{"compound": "Ca5Hg3", "space_group": "I4/mcm", "method": "r2SCAN meta-GGA", "plasma frequency [eV]": 2.84, "Fermi-surface rms average of vF [×10⁵ m/s]": 3.50, "resistivity–mean free path product (ρλ) [×10⁻¹⁶ Ω m²]": 23.6, "smallest principal plasma frequency [eV]": 2.70, "maximum plasma energy ħω_p [eV]": 3.09, "ρ0λ along the best axis [×10⁻¹⁶ Ω m²]": 20.6}
{"compound": "Ca2 Cu7 In12", "space_group": "P-3", "method": "r2SCAN meta-GGA", "plasma frequency [eV]": 4.43, "Fermi-surface rms average of vF [×10⁵ m/s]": 6.84, "resistivity–mean free path product (ρλ) [×10⁻¹⁶ Ω m²]": 18.4, "smallest principal plasma frequency [eV]": 3.98, "maximum plasma energy ħω_p [eV]": 5.22, "ρ0λ along the best axis [×10⁻¹⁶ Ω m²]": 13.8}
{"compound": "Ga7 In2", "space_group": "P-31m", "method": "r2SCAN meta-GGA", "plasma frequency [eV]": 9.29, "Fermi-surface rms average of vF [×10⁵ m/s]": 14.0, "resistivity–mean free path product (ρλ) [×10⁻¹⁶ Ω m²]": 8.39, "smallest principal plasma frequency [eV]": 8.50, "maximum plasma energy ħω_p [eV]": 9.66, "ρ0λ along the best axis [×10⁻¹⁶ Ω m²]": 7.92}
{"compound": "Mg4HfPt15", "space_group": "P4/mmm", "method": "r2SCAN meta-GGA", "plasma frequency [eV]": 4.77, "Fermi-surface rms average of vF [×10⁵ m/s]": 4.06, "resistivity–mean free path product (ρλ) [×10⁻¹⁶ Ω m²]": 9.93, "smallest principal plasma frequency [eV]": 3.79, "maximum plasma energy ħω_p [eV]": 5.19, "ρ0λ along the best axis [×10⁻¹⁶ Ω m²]": 8.28}
{"compound": "Au1 Sn2 Te1", "space_group": "R-3m", "method": "r2SCAN+rVV10", "plasma frequency [eV]": 7.56, "Fermi-surface rms average of vF [×10⁵ m/s]": 11.9, "resistivity–mean free path product (ρλ) [×10⁻¹⁶ Ω m²]": 10.6, "smallest principal plasma frequency [eV]": 7.32, "maximum plasma energy ħω_p [eV]": 8.02, "ρ0λ along the best axis [×10⁻¹⁶ Ω m²]": 9.52}
{"compound": "Au6 Ca1 In1", "space_group": "Amm2", "method": "r2SCAN meta-GGA", "plasma frequency [eV]": 6.23, "Fermi-surface rms average of vF [×10⁵ m/s]": 9.39, "resistivity–mean free path product (ρλ) [×10⁻¹⁶ Ω m²]": 12.5, "smallest principal plasma frequency [eV]": 5.43, "maximum plasma energy ħω_p [eV]": 6.85, "ρ0λ along the best axis [×10⁻¹⁶ Ω m²]": 10.9}
{"compound": "Ag3ZnGa6", "space_group": "P-3m1", "method": "r2SCAN meta-GGA", "plasma frequency [eV]": 7.23, "Fermi-surface rms average of vF [×10⁵ m/s]": 10.8, "resistivity–mean free path product (ρλ) [×10⁻¹⁶ Ω m²]": 10.9, "smallest principal plasma frequency [eV]": 5.66, "maximum plasma energy ħω_p [eV]": 7.90, "ρ0λ along the best axis [×10⁻¹⁶ Ω m²]": 9.43}
{"compound": "Ga1 Sc4 Se2 Te1", "space_group": "P2/m", "method": "r2SCAN meta-GGA", "plasma frequency [eV]": 3.36, "Fermi-surface rms average of vF [×10⁵ m/s]": 4.73, "resistivity–mean free path product (ρλ) [×10⁻¹⁶ Ω m²]": 21.7, "smallest principal plasma frequency [eV]": 2.85, "maximum plasma energy ħω_p [eV]": 3.73, "ρ0λ along the best axis [×10⁻¹⁶ Ω m²]": 16.9}
{"compound": "Y3ZnC", "space_group": "Pm-3m", "method": "r2SCAN meta-GGA", "plasma frequency [eV]": 2.00, "Fermi-surface rms average of vF [×10⁵ m/s]": 2.93, "resistivity–mean free path product (ρλ) [×10⁻¹⁶ Ω m²]": 38.6, "spin polarization of the current [%]": -89}
{"compound": "double perovskite LiBa₂OsO₆", "method": "r2SCAN meta-GGA", "plasma frequency [eV]": 1.17, "Fermi-surface rms average of vF [×10⁵ m/s]": 1.57, "resistivity–mean free path product (ρλ) [×10⁻¹⁶ Ω m²]": 64.4, "spin polarization of the current [%]": 97}
{"compound": "Al3 Cu1 La2 Pt4", "space_group": "P-4m2", "method": "r2SCAN meta-GGA", "plasma frequency [eV]": 4.09, "Fermi-surface rms average of vF [×10⁵ m/s]": 4.37, "resistivity–mean free path product (ρλ) [×10⁻¹⁶ Ω m²]": 13.7, "smallest principal plasma frequency [eV]": 2.60, "maximum plasma energy ħω_p [eV]": 4.66, "ρ0λ along the best axis [×10⁻¹⁶ Ω m²]": 10.5}
{"compound": "Ni2 U1", "space_group": "P6₃/mmc", "method": "r2SCAN meta-GGA", "plasma frequency [eV]": 1.37, "Fermi-surface rms average of vF [×10⁵ m/s]": 1.04, "resistivity–mean free path product (ρλ) [×10⁻¹⁶ Ω m²]": 31.4, "smallest principal plasma frequency [eV]": 1.32, "maximum plasma energy ħω_p [eV]": 1.40, "ρ0λ along the best axis [×10⁻¹⁶ Ω m²]": 29.5}